Computed values

Formula  Symmetry  Method  Product of λ and the phonons' mean square energy in r2SCAN [meV²]  Logarithmic mean energy of the phonons that couple in r2SCAN [meV]
Y6As5S  C2/m  r²SCAN  73  20.5
Sc3Hf4N8  C2/m, #12  r²SCAN  656  35.6